Ag2Sn3Te4 (C2/m) was studied in r²SCAN+rVV10, where its heat of formation equals -0.18 eV per atom.
IrNi$_{3}$Mg$_{2}$Si$_{4}$ (P$\bar{4}$m2) was studied in DFT (r2SCAN), where its heat of formation equals -0.49 eV per atom.
Within MS-PBEl, AlAuTe$_{2}$ (R$\bar{3}$m) is found to have a heat of formation of -0.25 eV per atom.
scheelite calcium wolframate was studied in r²SCAN+D3, where its heat of formation equals -2.90 eV per atom. When it is measured, the formation enthalpy is -392.5 kcal/mol (298 K).
Ir$_{2}$Lu$_{2}$O$_{7}$ pyrochlore was studied in DFT (r2SCAN), where its heat of formation equals -2.27 eV per atom.
Within DFT (r2SCAN), AlGa$_{2}$Ru$_{4}$Cr (I4$_{1}$/amd) is found to have a heat of formation of -0.37 eV per atom.
Within r²SCANh, NbLiO$_{2}$F$_{2}$ (P2$_{1}$) is found to have a heat of formation of -3.10 eV per atom.
AgPdNb$_{3}$ (I4mm) was studied in DFT (r2SCAN), where its heat of formation equals -0.08 eV per atom.